Calculated properties

NiW₃(PO₄)₆ (No. 1) by r2SCAN+U => electron band mass 5.00 m_e
Sr₂SeI₂ (No. 164) by rVV10 => electron band mass 0.53 m_e
ordered Ge₀.₁Si₀.₉ (No. 44) by PBEsol (remark: doubtful) => electron band mass 0.27 m_e
Cu₂HgSiSe₃S (No. 8) by r²SCAN => electron band mass 0.12 m_e